Computed values

tetragonal Ti₅Zn₄Al(1 0 1) (#123), film thickness 8.3 Å by HISS → electron work function 3.93 eV
tetragonal MnNi₆Al (#123) by r2SCAN → ρλ along the worst axis 10.2 ×10⁻¹⁶ Ω m², current spin polarization 50 %
rhombohedral NbWS₄ (#166), (2+2) SL by GFN1-xTB (tight binding) → density of states N(E) averaged over approximately EF ± 0.4 eV 0.674 states/eV per atom
cubic CeIn₃ (#221) by BLYP (remark: in its own antiferromagnetic order) → net magnetic moment μ 0.00 Bohr magnetons per atom
Sc4Ni2CuZn (R-3m) by r2SCAN → bare Drude plasma energy 4.57 eV, first (lowest) plasmon energy 13.56 eV, total solar absorptance of an opaque surface 41 %, luminous transmittance of a 10 nm thick film 43 %, width of the energy range where the principal components of Re ε differ in sign 0.00 eV, mean imaginary part of the interband dielectric function from 800 to 2500 nm 18
hexagonal zirconium(II) oxide (#189) by r2SCAN → ρ 6.92 g/cc, cohesive energy (E_coh) 7.17 eV/atom, electronic DOS g(EF) 0.023 per eV per atom
tetragonal MgZnSnO₄ (#91) by r2SCAN+rVV10 → ρ 5.69 g/cc, formation energy ΔEcp relative to the most competing phases -19 meV/atom, cohesive energy (E_coh) 4.82 eV/atom
trigonal Ru₇Cu (#164) by r2SCAN → net magnetic moment μ 0.00 Bohr magnetons per atom
tetragonal Ba₄SbTe₂Br (#139) by PBEsol0 → theoretical Eg 1.81 eV
rhombohedral Sc₄CoRh₂Pd (#166) by r2SCAN → C11 202 GPa, C12 90.1 GPa, C13 89.4 GPa, C33 202 GPa, C44 55.1 GPa, C14 -0.3 GPa
orthorhombic Sc₆AuAl₅ (#65) by r2SCAN → bare Drude plasma energy 2.87 eV, smallest principal Drude plasma energy ħω_p 2.26 eV, first (lowest) plasmon energy 13.97 eV, plasmonic figure of merit −ε′/ε″ at 633 nm 0.07, total solar absorptance of an opaque surface 44 %, luminous transmittance of a 10 nm thick film 23 %
TlAuSe (P4/nmm) by optB88-vdW (remark: doubtful: it relaxed to a cell whose proportions differ from the given one's by over 8%) → shear modulus (VRH average) 4.91 GPa, VRH Young's modulus 14.12 GPa, c11 50.44 GPa, c12 26.87 GPa, c13 35.67 GPa, c33 49.38 GPa
monoclinic RbK₂GaI₄ (#10) by r2SCAN+rVV10 → number of 4p electrons per rubidium atom in filled states 6.0, VBM-referenced center of mass of the occupied Rb 4p partial DOS -9.86 eV, number of 3p electrons per potassium atom in filled states 6.0, VBM-referenced center of mass of the occupied K 3p partial DOS -12.89 eV, number of 4s electrons per gallium atom in filled states 2.0, VBM-referenced center of mass of the occupied Ga 4s partial DOS -3.11 eV
Li3CuCl6 (R3) by r2SCAN → me* 1.84 m₀
SrAl2Se4 (Cccm), Fe on Al's site by HSE06 → acceptor ionization energy (0/−) 1.62 eV, (0/−) thermodynamic transition level below the conduction band edge 2.48 eV, (−/2−) thermodynamic transition level above the valence band edge 3.89 eV, (−/2−) thermodynamic transition level below the conduction band edge 0.21 eV
Ga23SbB8N32 (P1) by HSE06 → E_f -0.48 eV/atom